β-Pd<sub>3</sub>Nb (Pmmn) | r²SCAN | density of states at the Fermi level 0.40 per eV per atom
cubic calcium silver rhodium hydride (CaAgRhH<sub>6</sub>) (F-43m), ε_[001] = +1.5%, uniaxial | HSE06+BSE | 589 nm refractive index with excitonic contributions included 2.474
orthorhombic titanium phosphide (Ti<sub>3</sub>P<sub>4</sub>) (Pnma) | HSE12 | volume per atom 15.8 A^3/atom
PuY2N3 (C2/m) | r²SCAN | magnetization M 0.00 μB/atom
triclinic C<sub>34</sub>H<sub>18</sub>O<sub>20</sub>Sr<sub>5</sub> (P-1), neutral C vacancy defect (Vac<sub>C</sub>), under C-rich conditions, 2i site with fractional coordinates 0.26, 0.48, 0.58 | r²SCAN+rVV10 | formation energy 0.57 eV
hexagonal LuK<sub>3</sub>Ge<sub>2</sub>O<sub>7</sub> (P6<sub>3</sub>/mmc) | r²SCAN | effective mass of electrons 0.51 m_0
cubic intermetallic ZrCu<sub>2</sub>Zn (Fm-3m) | r²SCAN | E<sub>f</sub> -0.25 eV atom⁻¹
amorphous O<sub>66.67</sub>Zr<sub>33.33</sub>, Ag at an interstitial site (Ag<sub>i</sub>), mean across sites | HSE06 (remark: this method failed its lab check; a learned potential made the glass) | trap level E<sub>t</sub> − E<sub>v</sub> (0/1−) 4.03 eV | trap depth E<sub>c</sub> − E<sub>t</sub> (0/1−) 1.18 eV | trap level E<sub>t</sub> − E<sub>v</sub> (1+/1−) 4.17 eV | trap depth E<sub>c</sub> − E<sub>t</sub> (1+/1−) 1.04 eV